Calculated properties

[r2SCAN+rVV10] rubidium bismuth oxide RbBiO3 (Pm-3m): calculated density = 7.52 g/cm^3, E_hull (compound itself excluded from the hull) = 59 meV per atom, atomization energy per atom = 3.64 eV atom⁻¹, electronic DOS g(E_F) = 0.43 per eV per atom
[HSE06 with spin–orbit coupling] Bi2OS2 (Cmc2_1), n-type conduction: largest ratio of power factor to scattering time at 300 K = 3.8 ×10¹⁰ W/(m K² s), largest ratio of power factor to scattering time at 600 K = 14 ×10¹⁰ W/(m K² s), largest ratio of power factor to scattering time at 900 K = 25 ×10¹⁰ W/(m K² s)
[DFT (PBEsol)] intermetallic Fe3Ni2 (Pmna): E_form = 0.04 eV atom⁻¹
[DFT (LDA)] sodium copper bromide Na4CuBr5 (R3m): computed electronic band gap = 1.35 eV